Simulation summary

At the r²SCAN+U level, CuCoPdO4 in Imma, no. 74 shows a phonon entropy Sph(50 K) of 5.6 J/(mol K), a phonon entropy Sph(100 K) of 24.5 J/(mol K), a phonon entropy Sph(200 K) of 71.4 J/(mol K), a phonon entropy Sph(298 K) of 116.9 J/(mol K), a phonon entropy Sph(600 K) of 219.1 J/(mol K) and a phonon entropy Sph(1000 K) of 303.8 J/(mol K). According to r2SCAN, BaPd3Bi2 in C2/m has an energy above the convex hull of 24 meV atom⁻¹, a cohesive energy (E_coh) of 3.72 eV per atom, a DOS at the Fermi level of 0.49 per eV per atom, an unrenormalised electronic heat capacity coefficient of 6.90 mJ/(mol K²), a ρ of 9.99 g/cm3 and an E_form (SOC) of -0.535 eV per atom. At the r2SCAN level, Ag2HgSiS4 in I-42m, no. 121 shows a constant-volume heat capacity at 50 K of 72.0 J/(mol K), a constant-volume heat capacity at 100 K of 116.0 J/(mol K), a constant-volume heat capacity at 200 K of 161.6 J/(mol K), a constant-volume heat capacity at 298 K of 179.2 J/(mol K), a constant-volume heat capacity at 600 K of 193.6 J/(mol K) and a constant-volume heat capacity at 1000 K of 197.6 J/(mol K). According to PBEsol+DMFT, FeAlSn in I4mm, no. 107 ((001) plane strained biaxially by +2.25%) has a Sommerfeld coefficient of 37.65 mJ/(mol K²).